1. MoTeSe (P321): rev-vdW-DF2 total magnetic moment per formula unit 0.00 μB
2. LaY2 (P-3m1): DFT-r2SCAN total magnetic moment per formula unit 0.00 μB